Computed values

Within LDA, rhombohedral perovskite BaTiO3 is found to have a unit-cell volume (hexagonal axes) of 184.2 Å³ and a number of atoms in the cell of 15.
Zr2AlGeBi2 (P-4m2) was studied in r2SCAN, where its unit cell volume equals 136.1 Å³ and its number of atoms in the cell equals 6.
beta-SeCl4 was studied in SCAN, where its unit-cell volume equals 2223 Å³ and its number of atoms in the cell equals 80.
Within r2SCAN, tetragonal TlCuF4 (I4/mcm) is found to have a unit cell volume of 344.4 Å³ and a number of formula units Z of 4.
NaTlS (P3m1) was studied in r2SCAN, where its volume of the unit cell equals 81.80 Å³ and its number of formula units Z equals 1.
Within r2SCAN+rVV10, orthorhombic Tl2U2Se5 (Cmce) is found to have a volume of the unit cell of 999.0 Å³ and a number of formula units Z of 4.
trigonal Nb2TiSiC4 (P3m1) was studied in vdW-DF3-opt1, where its cell volume V (8 atoms) equals 102.9 Å³.
Within MACE-MPA-0 (machine-learned potential), tetragonal Mo2IrSi3 (P4/mmm) is found to have a unit cell volume of 81.81 Å³, a number of atoms in the cell of 6 and a volume per atom of 13.63 Å³.